Calculated properties

| Formula | Space group | Theory | Result |
|---|---|---|---|
| CoIrTe4 | P2/m, monoclinic | r2SCAN+rVV10 | C11 55.6 GPa; C12 32.4 GPa; C13 33.5 GPa; C22 129 GPa; C23 64.7 GPa; C33 133 GPa |
| Co2MnS4 | Imma, orthorhombic | r²SCAN | C44 56.2 GPa; C55 48.6 GPa; C66 39.0 GPa |
| YCu2Zn5 | Immm | r²SCAN | C44 15.7 GPa; C55 51.4 GPa; C66 51.4 GPa |
| Ca3Ag | Cmcm, orthorhombic | r²SCAN | C44 4.0 GPa; C55 15.9 GPa; C66 14.7 GPa |
| YNiCuZn | R3m, rhombohedral | r²SCAN | C11 177 GPa; C12 81.6 GPa; C13 56.0 GPa; C33 115 GPa; C44 27.3 GPa; C14 5.5 GPa |
| CaNiPt2 | R-3m, rhombohedral | r²SCAN | C11 257 GPa; C12 110 GPa; C13 89.0 GPa; C33 252 GPa; C44 57.6 GPa; C14 9.3 GPa |
| Ce2Ta2O7Cl2 | C2/m | r2SCAN+U | C46 1.4 GPa |
| Mn6O7F5 | Cm, monoclinic | r2SCAN+U and HSE06 | C44 59.5 GPa; C55 76.0 GPa; C66 46.3 GPa; C15 38.7 GPa; C25 48.7 GPa; C35 59.5 GPa |